Calculated properties

Crystal; Symmetry; Method; Remark; Total spin moment [μB/formula unit]
CrNaN₂; I4̄2d; DFT (r2SCAN); -; 1.0
Eu2Co3Ga10; P4/mbm; PBE+U; -; 0.00
Co₃Ir; Pmm2; DFT (PBEsol); doubtful; 5.11
Ni₅Rh₃; I4̄m2; DFT (PBEsol); -; 3.79
Lu₂PbS₄; Pnma; DFT (r2SCAN); -; 0.00
Ni13Ga8Ge; C2/m; DFT (PBE); -; 0.00
SrZr₄As₆O₂₄; R3̄; DFT (r2SCAN); -; 0.00
Ir₃Cr₂Ti; Cmmm; DFT (r2SCAN); -; 0.00
NpRu2Si2; I4/mmm; hybrid DFT (HSE06); other calculations of this phase find no net moment; 3.91
CdCu₂I₄; I4̄2m; DFT (PBE); -; 0.00
PtRuMn₆O₂; P4/mmm; revTPSS; another spin order may be lower; 19.33
PbCrS₂; R3̄m; HSE12s; another spin order may be lower; 2.98
GaAuSe₂; I4̄2d; r²SCAN+rVV10; -; 0.00
WVZr₄N₆; C2/m; LDA+SOC; not the ground state; 1.17
Ga₃K₂Se₄; P6̄m2; r²SCAN+rVV10; -; 0.00
NiTmO₃; Pnma; DFT (r2SCAN); 4f moments left out; 1.0